Computed values

formula  space group  system  method  result
rhombohedral Mn2SbBi  R-3m, no. 166  on the lattice of Sc2SbBi  DFT-LDA  electronic DOS in a window of about ±0.2 eV centered on the Fermi energy 0.489 states/eV per atom; ⟨vF⟩ 6.040 10⁵ m/s; spin polarisation of the electronic states near the Fermi level 19.74 %; largest single-site spin moment (m_max) 3.975 μ_B
SrMg2N2  P-3m1  -  r2SCAN meta-GGA  electron effective mass in the ab plane 0.36 m_e; electron effective mass along [001] 0.49 m_e